DFT results

compound, symmetry, experiment, method, result
Cu3Na5O16P4, #2, -, r²SCAN, energy above the ground-state hull 22 meV/atom; cohesive energy (E_coh) 4.74 eV atom⁻¹; DOS at E_F 0.07 per eV per atom; Sommerfeld parameter γ from the bare DOS at E_F 4.8 mJ/(mol K²); density 3.45 g cm⁻³
MgTi2Pd4Zn, R-3m, -, r²SCAN, energy above the ground-state hull 43 meV/atom; cohesive energy (E_coh) 4.22 eV atom⁻¹; DOS at E_F 0.70 per eV per atom; Sommerfeld parameter γ from the bare DOS at E_F 13.20 mJ/(mol K²); density 8.36 g cm⁻³
cerium yttrium nitride (CeY2N3), #164, -, r²SCAN, energy above the ground-state hull 12 meV/atom; cohesive energy (E_coh) 6.29 eV atom⁻¹; DOS at E_F 0.33 per eV per atom; Sommerfeld parameter γ from the bare DOS at E_F 4.62 mJ/(mol K²); density 6.55 g cm⁻³
manganese rhodium arsenide (Mn5Rh6As), #71, -, r²SCAN, energy above the ground-state hull 0.0 meV/atom; cohesive energy (E_coh) 4.79 eV atom⁻¹; DOS at E_F 0.51 per eV per atom; Sommerfeld parameter γ from the bare DOS at E_F 14.3 mJ/(mol K²); density 9.60 g cm⁻³
Rh3ZnAl2 intermetallic, #123, -, r²SCAN, energy above the ground-state hull 0.0 meV/atom; cohesive energy (E_coh) 5.15 eV atom⁻¹; DOS at E_F 0.21 per eV per atom; Sommerfeld parameter γ from the bare DOS at E_F 2.94 mJ/(mol K²); density 8.97 g cm⁻³
ordered Sc3Ga1.5Al0.5, #11, -, r²SCAN, energy above the ground-state hull 87 meV/atom; cohesive energy (E_coh) 4.13 eV atom⁻¹; DOS at E_F 0.62 per eV per atom; Sommerfeld parameter γ from the bare DOS at E_F 7.30 mJ/(mol K²); density 4.21 g cm⁻³
YWFe11 intermetallic, #44, -, r²SCAN, energy above the ground-state hull 61 meV/atom; cohesive energy (E_coh) 4.82 eV atom⁻¹; DOS at E_F 0.61 per eV per atom; Sommerfeld parameter γ from the bare DOS at E_F 18.6 mJ/(mol K²); density 8.49 g cm⁻³; E_form (SOC) 0.056 eV atom⁻¹
Ti4MnRh5, P4/mmm, -, r²SCAN, energy above the ground-state hull 25 meV/atom; cohesive energy (E_coh) 5.68 eV atom⁻¹; DOS at E_F 0.86 per eV per atom; Sommerfeld parameter γ from the bare DOS at E_F 20.2 mJ/(mol K²); density 8.63 g cm⁻³
La2RhIr3Sn4 intermetallic, #115, -, r²SCAN, energy above the ground-state hull 0.0 meV/atom; cohesive energy (E_coh) 5.49 eV atom⁻¹; DOS at E_F 0.56 per eV per atom; Sommerfeld parameter γ from the bare DOS at E_F 13.2 mJ/(mol K²); density 10.84 g cm⁻³; E_form (SOC) -0.714 eV atom⁻¹
NbPdGa2, P4/mmm, -, r²SCAN, energy above the ground-state hull 90 meV/atom; cohesive energy (E_coh) 4.50 eV atom⁻¹; DOS at E_F 0.41 per eV per atom; Sommerfeld parameter γ from the bare DOS at E_F 3.92 mJ/(mol K²); density 9.14 g cm⁻³
V2CSb, R-3m, -, r²SCAN, energy above the ground-state hull 96 meV/atom; cohesive energy (E_coh) 5.26 eV atom⁻¹; DOS at E_F 0.37 per eV per atom; Sommerfeld parameter γ from the bare DOS at E_F 3.48 mJ/(mol K²); density 7.10 g cm⁻³; E_form (SOC) -0.380 eV atom⁻¹
cobalt digermanide (CoGe2), #140, CoGe2 (face-centered orthorhombic): density = 7.5 g/cm³, r²SCAN, energy above the ground-state hull 130 meV/atom; cohesive energy (E_coh) 4.10 eV atom⁻¹; DOS at E_F 0.36 per eV per atom; Sommerfeld parameter γ from the bare DOS at E_F 2.55 mJ/(mol K²); density 8.25 g cm⁻³